Formula  Symmetry  Method  Remark  Result
Hg8Be2Se6TeS3  #5  PBEsol  -  unit cell volume 1026 Å³; number of atoms in the cell 40
ordered Sn0.0625Ge0.9375  #156  PBEsol  -  unit cell volume 378.2 Å³; number of atoms in the cell 16
PbLa  #221  MACE-MPA-0 (machine-learned potential)  -  unit cell volume 66.14 Å³; number of atoms in the cell 2
MoCaS2Cl  #119  PET-OMAD-S (machine-learned potential)  -  unit cell volume (10 atoms) 234.0 Å³
Ga3AlC2O2  #42  SCAN+rVV10  -  unit cell volume 378.1 Å³; number of formula units Z 4
SnGe4O9  #5  HSE06  -  unit cell volume (28 atoms) 360.1 Å³; volume per atom 12.86 Å³
InAg3Ba4  #25  r2SCAN  -  unit cell volume (8 atoms) 301.0 Å³
InCu2Bi  Pmmn  SevenNet-0 (machine-learned potential)  -  unit cell volume 165.3 Å³; number of formula units Z 2
Au4Zr9C6  #166  r2SCAN  -  unit cell volume (hexagonal axes, Z = 3) 909.1 Å³; volume per atom 15.95 Å³
Cu2SiO4  I41/amd  PBEsol  -  unit cell volume (28 atoms) 295.5 Å³
PbIr  #63  HSE06  -  unit cell volume (8 atoms) 165.4 Å³
Zn3V  #221  PBE  -  unit cell volume 55.92 Å³; number of atoms in the cell 4
Rb2PaNpO6  P4/mmm  r2SCAN  -  unit cell volume 163.8 Å³; number of atoms in the cell 10
LiAgF2  R-3m  r2SCAN  -  unit cell volume (hexagonal axes, Z = 3) 142.2 Å³; volume per atom 11.85 Å³
V3O6H  #8  r2SCAN  -  unit cell volume (Z = 2) 179.0 Å³; volume per atom 8.950 Å³
Pb7SSe5Te  #160  PET-OMat-S (machine-learned potential)  -  unit cell volume (hexagonal axes) 1274 Å³; number of formula units Z 3
IrTa7  #139  mBEEF  -  unit cell volume (Z = 2) 266.8 Å³
B2 potassium chloride  #221  PBE  -  unit cell volume (Z = 1) 55.80 Å³
Ni4Pt3Mn  #123  LDA  not the ground state; doubtful: the cell isn't fully relaxed  unit cell volume (Z = 1) 96.44 Å³
NiCr3Sb4  #42  r2SCAN  -  unit cell volume 1278 Å³; number of atoms in the cell 64
zincblende zinc sulfide  #216  AFQMC  -  unit cell volume (Z = 4) 156.8 Å³
NiCo2Ge3  #65  r2SCAN  -  unit cell volume 163.2 Å³; number of atoms in the cell 12
magnetite (iron(II,III) oxide)  -  r2SCAN  -  unit cell volume 583.0 Å³; number of atoms in the cell 56
strontium peroxide  #15  PBEsol  -  unit cell volume (Z = 4) 178.2 Å³